First-principles data

crystal; space group; system; method; remark; result; measured
ScSn3F9; R-3; -; r2SCAN+rVV10; -; atomic volume 16.8 A^3/atom; -
Ba2RhTaO6; P-3m1; -; r²SCAN; -; heat of formation -2.61 eV/atom; -
NbTe2Br6; P-1; -; HSE; -; calculated Eg^dir 1.58 eV; -
BeWO4; I41/amd; -; GGA-PBE; -; atomic volume 9.2 A^3/atom; -
SmRu; Pnma; -; GGA-PBE; -; atomic volume 24.4 A^3/atom; -
FeCo7H; F-43m; -; r²SCAN; -; calculated E_gap 0.00 eV; -
LiNi5O5F; P4/mmm; -; r2SCAN+U; -; heat of formation -1.52 eV/atom; -
Cs3Zn4Sb5O18; P321; -; r2SCAN+rVV10; -; "volumetric mass density 4.97 g/cm³; ΔE vs. competing phases 48 meV per atom; cohesive energy 4.17 eV/atom"; -
Mg2Pt3Al; P4/mmm; -; r²SCAN; -; "volumetric mass density 12.09 g/cm³; cohesive energy 5.00 eV/atom; Fermi-level density of states 0.27 per eV per atom"; -
BaMg5; P6/mmm; -; r²SCAN; -; atomic volume 29.2 A^3/atom; -
HfTiC; R3m; -; GGA-PBEsol; without LO-TO splitting; maximum zone-center phonon frequency (no LO-TO splitting) 616 cm⁻¹; -
Cs2AgSbCl6; P4mm; -; r2SCAN+rVV10; -; net magnetization 0.00 μ_B/atom; -
SnTaNF4; P4; -; r²SCAN; -; "volumetric mass density 5.72 g/cm³; ΔE vs. competing phases 207 meV per atom; cohesive energy 5.11 eV/atom"; -
wurtzite AlN; -; +1% biaxial strain in the (0001) plane; PBE+D3(BJ); -; calculated E_gap 4.03 eV; unstrained AlN (P63mc): band gap = 6.02 eV (298 K, direct)
Hg2S; Pn-3m; -; GGA-PBEsol; -; lowest optical phonon frequency at Γ (imaginary shown as negative) -248.9 cm⁻¹; -
AgSe2; Pnnm; -; r²SCAN; -; heat of formation -0.09 eV/atom; -